DFT results

We ran GAM on the (010) surface of Au4Cu5Zn (space group C2/m) (5.8 Å film) (remark: doubtful: it includes the strain energy of another functional's geometry) and found that its surface energy is 0.99 J/m2.
We ran r2SCAN meta-GGA on the (101) surface of Ag2MgGeO4 (space group Pc) (remark: may be polar) and found that its surface energy is 0.91 J/m2.
We ran r2SCAN meta-GGA on orthorhombic O2ZnZr4(131) (space group Cmcm) and found that its surface energy is 1.60 J/m2.
We ran DFT-LDA on the (411) surface of Mg5In2Ga (space group I4/mcm) and found that its surface energy is 0.72 J/m2.